DFT results

crystal	symmetry	case	theory	remark	result
BiFeO3	R3m	Fe 2p3/2	HSE	-	EB measured from E_VBM 706.93 eV
GaAl6Sb7	R3m	-	r²SCAN	-	calculated minimum direct band gap 1.04 eV
Sr2TiO3F2	P4/nmm	N on O's site, site 4f at 0.75 0.25 0.29	r²SCAN with HSE06 band edges	further charges may be stable	number of unpaired electrons per defect of charge 0 1; number of unpaired electrons per defect of charge -1 0.00
BaMnF4	Cmc2_1	neutral F vacancy, 4a site (0, 0.46, 0.39), F-rich conditions	r²SCAN+U	-	change in net magnetic moment 1 μB
La2PtAu	Pmc2_1	-	r²SCAN	-	N(EF) with SOC 0.79 per eV per atom
NiGaGe	R-3m	-	r²SCAN	-	Ni 3d PDOS per atom integrated over occupied states 8.9; occupied Ni 3d band centre relative to EF -2.47 eV; Ga 4s PDOS per atom integrated over occupied states 1.1; occupied Ga 4s band centre relative to EF -6.91 eV; Ga 4p PDOS per atom integrated over occupied states 2.1; occupied Ga 4p band centre relative to EF -4.25 eV
CdAl4Sb4S	Cm	P-on-Sb substitution (site 2 of 4), 1 out of 12	PET-OMat-S (machine-learned potential)	-	substitutional energy -0.71 eV
P4SeTe5	C2/m	-	PET-OMat-S (machine-learned potential)	-	volume 26.3 Å3/atom